Computed values

At the HSE06 hybrid DFT level, Hf2N2Se (Immm) shows an average volume per atom of 17.3 Å³/atom.

According to r2SCAN+rVV10, C18H14Cl4CuN4O10 (P-1) has an average Bader volume per Cu atom of 9.3 Å3, an average Bader volume per C atom of 8.2 Å3, an average Bader volume per O atom of 15.6 Å3, an average Bader volume per N atom of 13.2 Å3, an average Bader volume per H atom of 3.4 Å3 and an average Bader volume per Cl atom of 27.9 Å3.

According to r2SCAN meta-GGA, Co7Ga3 (C2/m) has a shear modulus μ of 89.0 GPa, a Young's modulus of elasticity of 230 GPa, a negative ratio of transverse to axial strain of 0.29, a density of 8.93 g/cm^3, a hydrostatic bulk modulus of 184 GPa and a universal elastic anisotropy index of 1.3.

At the r2SCAN meta-GGA level, LiCe2PuS5 (Cmc21) shows an average volume per atom of 22.5 Å³/atom.

According to r2SCAN+rVV10 with HSE06 band edges, I-42d AgAlTe2 (101) with a Fm-3m MgSe (100) overlayer has a valence band offset of MgSe with respect to AgAlTe2 of -0.47 eV and a conduction band offset of MgSe with respect to AgAlTe2 of 0.10 eV.

At the r2SCAN meta-GGA level, TaCoB4 (P6/mmm) shows a V_zz(Ta) of 12.8 ×10²¹ V/m², an asymmetry parameter of the electric field gradient at Ta of 0.00, an abs(C_Q) for Ta of 977 MHz, a highest zero-field quadrupole resonance frequency of the Ta nuclei of 209 MHz, a V_zz(Co) of 4.83 ×10²¹ V/m² and an asymmetry parameter of the electric field gradient at Co of 0.00.

At the r2SCAN meta-GGA level, L21 ScAu2In shows an average on-site force constant of Sc of 92 N/m, an average on-site force constant of Au of 54 N/m and an average on-site force constant of In of 91 N/m.

According to r2SCAN meta-GGA, VFe3 (Fm-3m) has an average Bader volume per V atom of 10.2 Å3 and an average Bader volume per Fe atom of 12.7 Å3.

According to r2SCAN+D3(BJ), a freestanding sheet of MgI2 (P3m1) (2 monolayers) has a cleaving energy of 0.20 J/m².

According to r2SCAN meta-GGA, La2AuAl (P4/mmm) has a formation energy per atom of -0.60 eV atom⁻¹.

At the r2SCAN meta-GGA level, Rb2PtF6 (P-3m1) (at 300 kelvin) shows an intragrain lattice thermal conductivity along a for a grain size of 100 nm of 0.94 W m⁻¹ K⁻¹, a κ_L ∥ b (within one 100 nm grain) of 0.94 W m⁻¹ K⁻¹ and an intragranular κ_lat along the c axis (grain size 100 nm) of 0.80 W m⁻¹ K⁻¹.

At the r2SCAN+rVV10 level, Cs2HfCl6 (Fm-3m) shows an n-type DOS effective mass of 8.8 mₑ, a conduction band effective density of states N_c at 300 K of 6.6e+20 cm⁻³, a spacing of the two lowest CBs of 0.00 eV, an effective hole mass of 2.4 mₑ, a valence-band density-of-states effective mass of 8.8 mₑ and a 300 K effective density of valence-band states N_V of 6.6e+20 cm⁻³.

According to r2SCAN meta-GGA, NiCo3Cr8S16 (R3m) has an elastic stiffness constant C11 of 159 GPa, an elastic stiffness constant C12 of 60.3 GPa, an elastic stiffness constant C13 of 55.9 GPa, an elastic stiffness constant C33 of 156 GPa, an elastic stiffness constant C44 of 22.4 GPa and an elastic stiffness constant C14 of -3.3 GPa.

At the r2SCAN meta-GGA level, Hf2Pt9Sn (P4/mmm) shows an avg. Im ε_inter for λ from 800 to 2500 nm of 22.

According to r2SCAN meta-GGA, MgIn2TiO6 (R3) has an E_hull of 54 meV per atom, an atomisation energy per atom of 5.32 eV atom⁻¹ and a density of 5.80 g/cm^3.

According to r2SCAN with HSE06 band edges, Sr on the Zr site (SrZr) in SrZr(PO4)2 (P-1) (at the defect's most favorable μ limit) (remark: further charges may be stable) has a defect formation energy of the -1 charge state for E_F at the valence band edge of 4.89 eV and a defect formation energy of the -2 charge state for E_F at the valence band edge of 7.14 eV.